At the DFT-HSE06 level, BaCaAl$_4$O$_8$ (space group Pm, #6) (under biaxial strain of -1.5% in the (100) plane) shows a theoretical minimum direct band gap of 6.252 eV, a median optical transition energy E$_{med}$ of 14.08 eV, a strain energy per atom of 4.759 meV/atom and a mean biaxial stress (tension positive) of -4.388 GPa.

At the r2SCAN+SOC level, Pb3SnS4 (space group C2/m) (+1.5% biaxial strain in the (001) plane) shows a strain energy per atom of 3.272 meV/atom and a mean biaxial stress (tension positive) of 1.418 GPa.

At the PET-OMat-S (machine-learned potential) level, Cr$_2$Ni$_5$Rh (space group I4/mmm, #139) shows a K$_0$ of 195 GPa.

According to r2SCAN+rVV10 with HSE06 band edges, CoAl(110)/YF$_3$(111) has a Φ$_{Bn}$ of 3.77 eV.

At the G0W0+BSE level, CaInI3 (space group R3m) shows a binding energy of the first direct exciton of 0.668 eV, an optical gap (lowest bright exciton) of 4.824 eV and a RI at 589 nm (incl. excitons) of 2.047.

At the DFT-r2SCAN level, YPd$_4$In$_2$Al (space group R$\bar{3}$m, #166) shows a 4d orbital population per Y atom (occupied states) of 2.0, an occupied Y 4d band centre relative to E$_F$ of -2.90 eV, a 4d orbital population per Pd atom (occupied states) of 9.3, an occupied Pd 4d band centre relative to E$_F$ of -3.48 eV, a 5s orbital population per In atom (occupied states) of 1.1 and an occupied In 5s band centre relative to E$_F$ of -6.41 eV.

At the a learned potential, on a structure that the potential relaxed and DFT didn't level, NaZrTaV$_2$Ge$_2$O (space group P4/nmm, #129) shows a V$_{MLIP}$ (MLIP-relaxed geometry, not DFT-relaxed) of 15.71 Å^3/atom, a formation energy from a machine-learning potential on its own relaxed structure without DFT relaxation of -0.981 eV per atom and a MLIP energy above competing phases (MLIP-relaxed structure, no DFT relaxation) of 138 meV/atom.

At the r2SCAN+rVV10 level, W(110) on Mo-ended MoB2(0001) (rhombohedral MoB2 structure) (remark: this method failed its lab check) shows an ideal work of separation of 6.30 J/m², an adhesion energy W$_{ad}$ (capped at twice the metal's surface energy) of 6.30 J/m² and a wetting angle θ of 52 degrees.

According to DFT-r2SCAN, the 99Ru Mössbauer spectrum of BiRuO$_4$ (space group P2$_1$/c, #14) has a Ru isomer shift relative to Ru metal of -0.01 mm/s, a Mössbauer quadrupole coupling of ruthenium of 0.30 mm/s, a V$_{zz}$(Ru) of 3.93 ×10²¹ V/m² and a η$_Q$(Ru) of 0.79.

According to r2SCAN+rVV10, a random alloy of Pb$_x$Mg$_{1-x}$S (x = 0.745) (space group Fm$\bar{3}$m, #225) has a cell volume per atom of 24.2 Å^3/atom.

At the DFT-r2SCAN level, LaRuIr$_2$Al$_4$ (space group R$\bar{3}$m, #166) shows a theoretical band gap of 0.00 eV.

At the DFT-r2SCAN level, V$_2$IrPd$_3$ (space group Pmm2, #25) shows a K$_0$ of 205 GPa.

At the r2SCAN with HSE06 band edges level, the N self-interstitial (N$_{i}$) in MgCN$_2$ (space group R$\bar{3}$m, #166) (in the growth regime where the defect forms most readily) shows a midgap formation energy of 5.28 eV.

According to DFT-r2SCAN, Ag$_8$Zn$_3$In$_2$ (space group P2/m, #10) has an Ag 4d projected DOS at the Fermi level (states/eV per Ag atom) of 0.044, a Zn 3d projected DOS at the Fermi level (states/eV per Zn atom) of 0.005, an In 5s projected DOS at the Fermi level (states/eV per In atom) of 0.10 and an In 5p projected DOS at the Fermi level (states/eV per In atom) of 0.49.

At the DFT-r2SCAN level, cuspidine (Ca$_4$Si$_2$O$_7$F$_2$) shows a shortest Si–O distance of 1.61 Å, a shortest Ca–O distance of 2.27 Å and a shortest Ca–F distance of 2.30 Å.

At the r2SCAN with HSE06 band edges level, F on O's site in Lu3ScO6 (space group R-3) (site 18f at 0.03 0.21 0.4, in the growth that favours it most) shows a midgap formation energy of -1.20 eV.

At the r2SCAN+rVV10 with HSE06 band edges level, monolayer phosphorene on a Rh(100) electrode (remark: the sheet didn't stay whole; this method failed a lab check: a barrier's change between two contacts, against spectra) shows a Φ$_{Bn}$ of 0.221 eV and a Φ$_{Bp}$ of 1.296 eV.

At the DFT-r2SCAN level, Hf$_5$ZrIn$_6$ (space group Cmmm, #65) shows a density of states at the Fermi energy including spin-orbit interaction of 0.56 per eV per atom.

According to DFT-r2SCAN, the (110) facet of NbW$_9$ (space group P4/mmm, #123) has a surface formation energy of 3.43 J/m².

According to r2SCAN with independent particles and HSE06's gap, Hg$_5$S$_4$O$_{14}$ (space group C2, #5) (gap: HSE06, wavelength: 589, thickness: 500) has a polarization-dependent absorption edge shift of 0.50 eV, an optical absorption coefficient α at 589 nm of 0.00 per μm, a theoretical maximum solar cell efficiency for a film 500 nm thick of 1.3 % and a high-frequency dielectric constant ε$_∞$ in the independent-particle approximation of 3.82.

According to r2SCAN+U, Zn9Mn3(PO4)8 (space group P-1) has an electron DOS mass m$_{de}$ of 0.34 mₑ, an effective density of states for electrons at T = 300 K of 4.9e+18 cm⁻³, an energy separation to the next conduction band of the same spin of 1.15 eV, an energy offset to the CBM of the other spin channel of 0.04 eV, a hole eff. mass of 33 mₑ and a DOS effective mass m*$_{DOS}$ (holes) of 11 mₑ.

At the DFT-r2SCAN level, KC3O5N4H (space group P-1) shows an absolute value of eQV_zz/h at the hydrogen nucleus of 0.193 MHz and a highest H NQR frequency of 0.148 MHz.

At the DFT-PBEsol level, YTa2Si2C (space group P4/mmm) (on the lattice of YMo2Si2C) shows a DOS near E$_F$ (about ±0.2 eV) of 0.398 states/eV per atom, an intraband plasma frequency ω$_p$ (isotropic average) of 3.573 eV, an in-plane Drude plasma frequency of 3.861 eV, a free-carrier plasma energy in the c direction of 2.911 eV, a (ρλ)_avg over directions of 18.63 10⁻¹⁶ Ω m² and a product of resistivity and electron mean free path in the ab plane of 15.66 10⁻¹⁶ Ω m².

According to DFT-r2SCAN, AlGaN$_2$(000$\bar{1}$) contacted by PtSn has an areal energy density of the interface of 2.24 J/m².

At the r2SCAN+rVV10 with HSE06 band edges level, AgYTe$_2$(100) (P$\bar{4}$2$_1$m) deposited on SnSe(100) (Pnma) shows a ΔE$_v$ (AgYTe$_2$ relative to SnSe) of -1.08 eV and a ΔE$_c$ (AgYTe$_2$ relative to SnSe) of -0.628 eV.

According to DFT-r2SCAN, Sr2Au5Sn2 (space group C2/m) has a formation energy per atom of -0.50 eV per atom.

According to r2SCAN+rVV10, a LaNi$_2$(111) (Fd$\bar{3}$m)/BeO(10$\bar{1}$0) (P6$_3$mc) stack (remark: this method failed a lab check: work of separation) has an ideal work of separation of 1.46 J/m².

According to r2SCAN+rVV10, Im-3m Li(110) on Pnma Nb2C(201), fit 4 has an ideal work of separation of 2.19 J/m², a minimum interfacial distance of 2.07 Å and a work function of Li minus that of Nb$_2$C of -0.681 eV.

At the r2SCAN+rVV10 level, C$_{16}$H$_{16}$S$_8$ (space group P2$_1$/c, #14) shows a Bader partial charge averaged over C sites of -0.32 e, a Bader partial charge averaged over H sites of 0.07 e and a Bader partial charge averaged over S sites of 0.49 e.

According to DFT-r2SCAN, GdNiGa$_5$ (space group P4/mmm, #123) has a K$_0$ of 88 GPa.

At the DFT-r2SCAN level, NiTi$_6$N$_4$ (space group Cmcm, #63) shows an elastic modulus c$_{44}$ of 130 GPa, an elastic modulus c$_{55}$ of 146 GPa and an elastic modulus c$_{66}$ of 161 GPa.

According to DFT-r2SCAN, La3BeSbS7 (space group P63) has an E above hull of 96 meV/atom, an atomisation energy per atom of 4.98 eV per atom, a crystal density of 4.45 g/cm3 and a DFT+SOC formation energy of -1.743 eV per atom.